First-principles data

SrPdSi<sub>3</sub> (I4mm) by PBEsol → lowest optical phonon at the zone centre (negative if imaginary) 127.7 cm⁻¹
CuZnF5 (C2/c) by r²SCAN → bulk over shear modulus 2.88, longitudinal sound speed 5.24 km/s, transverse sound speed 2.55 km/s, mean sound speed 2.87 km/s, Debye temperature 376 K, minimum lattice thermal conductivity 1.1 W/(m K)
HoAlO<sub>3</sub> perovskite by r²SCAN → highest phonon frequency 763 cm-1, highest longitudinal phonon frequency at gamma 763 cm-1, mean phonon frequency 402 cm-1, Debye temperature of the mean phonon frequency 771 K, widest phonon gap 33 cm-1, zero point energy 74.8 meV/atom
ScFe<sub>6</sub>Ge<sub>4</sub> (R-3m), neutral germanium vacancy, Wyckoff position 6c at (0, 0, 0.13), Ge-rich limit by r²SCAN → unrelaxed formation energy 2.26 eV, change of net moment 1 μB
IrCu3Al3 (R3m) by SOGGA → volume 13.3 Å³/atom
Cs<sub>2</sub>PaF<sub>7</sub> (C2/c) by r²SCAN → mean phonon frequency (Cs) 64 cm-1, mean phonon frequency (Pa) 142 cm-1, mean phonon frequency (F) 257 cm-1
Ag<sub>2</sub>Ga<sub>2</sub>SSe<sub>3</sub> (C2), (100) facet, t<sub>film</sub> = 16.3 Å by HISS → surface ionization energy 7.12 eV
aluminate sodalite Ca<sub>4</sub>Al<sub>6</sub>O<sub>12</sub>Te by r²SCAN → rms displacement along one axis at 298 K (Ca) 0.119 Å, rms displacement along one axis at 298 K (Al) 0.084 Å, rms displacement along one axis at 298 K (O) 0.116 Å, rms displacement along one axis at 298 K (Te) 0.138 Å
anti-CdI2-type Ti<sub>2</sub>O (P-3m1), Al as a dilute alloying solute by r²SCAN (remark: it replaces Ti; with a chemical potential of -0.33 eV for the replaced atom) → heat of solution from its element 0.63 eV
Tl2SrUSe4 (P2/m) by r2SCAN+rVV10 shifted to the HSE06 gap → refractive index at 589 nm (at 42° from a) 2.64, refractive index at 589 nm (along b) 2.78, refractive index at 589 nm (at 24° from c) 2.79
SmNi4Sn2 (I4/mcm) by r²SCAN → absorption of a small sphere in water (400 to 700 nm) 17 μm²/μm³, absorption of a small sphere in water (700 to 1350 nm) 6.2 μm²/μm³
V<sub>3</sub>S<sub>5</sub> (P1) by r2SCAN+U and PBEsol+U (remark: signs depend on the cell's orientation) → piezoelectric strain coefficient (d31) -2.4 pC/N, piezoelectric strain coefficient (d32) 6.2 pC/N, piezoelectric strain coefficient (d33) 5.9 pC/N, piezoelectric strain coefficient (d34) -12.9 pC/N, piezoelectric strain coefficient (d35) -3.4 pC/N, piezoelectric strain coefficient (d36) -5.4 pC/N
V0.5Cr0.5Si2 (P6222), random alloy by r²SCAN → formation energy -0.34 eV/atom
TiVZn4 (F-43m) by r²SCAN → bulk modulus 116 GPa
ZnSnCl6 (P-3) by r²SCAN → mean electron effective mass 0.87 m_e
Mg<sub>3</sub>Sn<sub>2</sub>S<sub>3</sub>Te<sub>2</sub> (R3m) by PBEsol → volume 23.2 Å³/atom